Simulation summary

r²SCAN+rVV10 predicts that LaSe2 (lanthanum diselenide) (Immm) has a cell volume (Z = 4) of 350.8 Å³.

CHGNet 0.3.0 (machine-learned potential) gives Mg4Se3S (Pm-3m) a cell volume (8 atoms) of 160.1 Å³.

PET-MAD-S 1.6 (machine-learned potential) predicts that NaHgCl3 (sodium trichloromercurate) (Pm-3m) has a cell volume (5 atoms) of 143.5 Å³.

HSE06 gives TiLiNaO3 (C2/c) a cell volume (Z = 4) of 230.4 Å³.

MACE-MPA-0 (machine-learned potential) gives TiZr2Ba3O9 (P4/mmm) a cell volume of 220.4 Å³, a number of formula units Z of 1 and a volume per atom of 14.69 Å³.

r²SCAN+rVV10 predicts that CaTi2O5 (Pmmn) has a cell volume (Z = 2) of 200.3 Å³.

r²SCAN+rVV10 predicts that CaNaAs (Pnma) has a cell volume of 289.4 Å³ and a number of atoms in the cell of 12.

PBE+D3 predicts that BaTe4O9 (C2/c) has a cell volume of 1892 Å³, a number of atoms in the cell of 112 and a volume per atom of 16.89 Å³.

N12 predicts that MoGeP (P4/nmm) has a cell volume (Z = 2) of 86.34 Å³.

SevenNet-0 (machine-learned potential) gives YNbPt2 (Amm2) a cell volume of 157.2 Å³ and a number of atoms in the cell of 8.

r²SCAN gives WSeBr (F-43m) a cell volume (Z = 16) of 1073 Å³.

r²SCAN+rVV10 predicts that Bi(HF2)F4 (P-1) has a cell volume of 99.52 Å³, a number of formula units Z of 1 and a volume per atom of 12.44 Å³.

r²SCAN+U gives SnMn16Si15O48 (P1) a cell volume of 929.6 Å³ and a number of atoms in the cell of 80.

PBEsol+D3(BJ) predicts that Sr6SnSiO2 (Fm-3m) has a cell volume of 991.2 Å³, a number of formula units Z of 4 and a volume per atom of 24.78 Å³.

r²SCAN predicts that Cs2Mg2S3O12 (P3) has a cell volume (Z = 1) of 315.2 Å³.

r²SCAN predicts that Cd2Au2AgMgY3 (Amm2) has a cell volume (18 atoms) of 407.5 Å³.

r²SCAN gives BeBO2F (Pna21) a cell volume of 168.8 Å³ and a number of atoms in the cell of 20.

r²SCAN+SOC predicts that Al2Hf4SiGe3 (Cm) has a cell volume of 347.1 Å³, a number of formula units Z of 2 and a volume per atom of 17.35 Å³.

TM predicts that BiAlO2 (C2/m) has a cell volume (Z = 2) of 109.0 Å³.

SCAN+rVV10 gives PS2 (P-3m1) a cell volume of 53.74 Å³ and a number of atoms in the cell of 3.

r²SCAN predicts that Sn2FeMn (Fm-3m) has a cell volume (16 atoms) of 300.3 Å³.

PBE predicts that Ga2B2Sb3P (Fmm2) has a cell volume (32 atoms) of 687.2 Å³ and a volume per atom of 21.48 Å³.

r²SCAN predicts that LaCu4Al (Cmmm) has a cell volume of 194.5 Å³ and a number of atoms in the cell of 12.

SevenNet-l3i5 (machine-learned potential) predicts that Cs2RbAsF6 (Fm-3m) has a cell volume of 884.0 Å³ and a number of formula units Z of 4.